DFT results

formula, symmetry, method, result
Y6As3TeS2, "C2/m, No. 12", r2SCAN meta-GGA, interband ε2 at 0.5 eV 16; interband ε2 at 0.75 eV 4.4; interband ε2 at 1 eV 2.5; interband ε2 at 1.25 eV 1.5; interband ε2 at 1.5 eV 1.0; interband ε2 at 2 eV 1.3
alpha-KAlH4, -, r2SCAN meta-GGA, bulk modulus divided by modulus of rigidity 1.66; longitudinal sound velocity 4.22 km s⁻¹; shear wave velocity 2.44 km s⁻¹; average speed of sound 2.71 km s⁻¹; T_Debye 326 K; minimum lattice thermal conductivity 0.83 W/(m K)